1. Cu2Hg0.75Fe0.25GeS4 in I-42m, random alloy: r2SCAN Ω (regular solution model) 0.096 eV per shared site, ρ_calc 5.24 g/cc, volume in excess of the Vegard's law prediction 0.0 %